MnPdTe in F-43m
functional: r2SCAN
magnetic moment: 0.00 μB/formula unit

TmNiC2 in #38
functional: r2SCAN
remark: 4f moments left out
magnetic moment: 0.00 μB/formula unit

Cs2Ra2SnTe in P21/m
functional: r2SCAN
total magnetic moment: 0.00 μB per formula unit

CsAu5 in #191
functional: r2SCAN
net moment per formula unit: 0.00 μB

strontium orthovanadate (Sr3V2O8) in #166
functional: r2SCANh
total spin moment: 0.00 μB per formula unit

SrPtO3 in #63
functional: vdW-DF3-opt2
magnetic moment per formula unit: 0.00 μB

LaNbSn2 in #38
functional: r2SCAN
net moment: 0.00 μB/formula unit

GaAl3Sb4 in #215
functional: r2SCAN+rVV10
magnetic moment per formula unit: 0.00 μB

MnFe2Co2Ni7 in Pmmm
functional: WC
remark: another spin order may be lower
total spin moment per formula unit: 16.09 μB

MnPd5Al in #123
functional: r2SCAN
total spin moment per formula unit: 0.00 μB

BaMn4O9 in #59
functional: PBE+U
remark: another spin order may be lower
total magnetic moment: 12.00 μB per formula unit

MgMn3STe3 in C2
functional: HISS
remark: doubtful
net moment: 0.00 μB/formula unit

SmNiZn in #189
functional: PBE
remark: 4f moments left out
magnetic moment: 0.00 μB/formula unit

Sr2MnSeO6 in #87
functional: EV93
remark: not the ground state
total magnetic moment: 3.00 μB per formula unit

CuPtO2 in #47
functional: r2SCAN
magnetic moment: 0.00 μB per formula unit

VIn31P32 in #215
functional: r2SCAN+rVV10
remark: the magnetic order is undecided
magnetic moment: 2.00 μB/formula unit

BaEuTi2O6 in #121
functional: PBEsol+U
remark: another spin order may be lower
net moment per formula unit: 7.00 μB

K3NpMo2O10 in #2
functional: r2SCAN
remark: the magnetic order is undecided
net magnetic moment: 0.00 μB/formula unit

BaSrCdSb2 in #36
functional: HSE06
magnetic moment per formula unit: 0.00 μB

Cs2NaPbF6 in #225
functional: r2SCAN+U
magnetic moment: 0.00 μB/formula unit

Pb2CrWO6 in #225
functional: r2SCAN
remark: another spin order may be lower
magnetic moment per formula unit: 2.0 μB

MnNiPdO6 in #149
functional: rVV10
remark: another spin order may be lower
net magnetic moment: 3.00 μB per formula unit

Hf3TaN2 in Cmcm
functional: r2SCAN
net magnetic moment: 0.00 μB/formula unit

Nb3GaB4 in #166
functional: r2SCAN
magnetic moment per formula unit: 0.00 μB